Simulation summary

## orthorhombic Sn$_2$NF$_4$Br in No. 47
PBE+D3(BJ) results
conventional cell volume: 177.3 Å³
number of atoms in the cell: 8
volume per atom: 22.17 Å³

## Li2PdI6 in P-31m, trigonal
rVV10 results
cell volume (Z = 1): 291.0 Å³
volume per atom: 32.34 Å³